Formula & Space group & Method & Result \\
\hline
Ti2NbMo2 & R-3m & DFT (r2SCAN) & resistivity times mean free path along worst axis 10.8 ×10⁻¹⁶ Ω m²; spin polarisation of current 1 % \\
Fe4Ni5Pt & C2/m & DFT (r2SCAN) & resistivity times mean free path along worst axis 13.0 ×10⁻¹⁶ Ω m²; spin polarisation of current 74 % \\
Ba2Ag2Au15 & R-3m & DFT (r2SCAN) & resistivity times mean free path along worst axis 28.1 ×10⁻¹⁶ Ω m² \\
TiAgAl2 & P4/mmm & DFT (r2SCAN) & resistivity times mean free path along worst axis 16.6 ×10⁻¹⁶ Ω m² \\
La3Rh9P2 & P-3m1 & DFT (r2SCAN) & resistivity times mean free path along worst axis 29.8 ×10⁻¹⁶ Ω m²; spin polarisation of current -21 % \\
La4Si7 & C2/m & DFT (r2SCAN) & resistivity times mean free path along worst axis 46.9 ×10⁻¹⁶ Ω m² \\
Ag5Au & P4/mmm & DFT (r2SCAN) & resistivity times mean free path along worst axis 10.5 ×10⁻¹⁶ Ω m² \\
Zr4C2O & C2/m & DFT (r2SCAN) & resistivity times mean free path along worst axis 32.4 ×10⁻¹⁶ Ω m² \\
EuHgSn & P6_3mc & DFT (r2SCAN) & resistivity times mean free path along worst axis 165 ×10⁻¹⁶ Ω m²; spin polarisation of current 35 % \\
LaTiB4 & P6/mmm & DFT (r2SCAN) & resistivity times mean free path along worst axis 25.0 ×10⁻¹⁶ Ω m² \\
MnNi4Cu & P2_1/m & DFT (r2SCAN) & resistivity times mean free path along worst axis 11.4 ×10⁻¹⁶ Ω m²; spin polarisation of current 69 % \\
Fe3Co7 & C2/m & DFT (r2SCAN) & resistivity times mean free path along worst axis 7.80 ×10⁻¹⁶ Ω m²; spin polarisation of current 64 % \\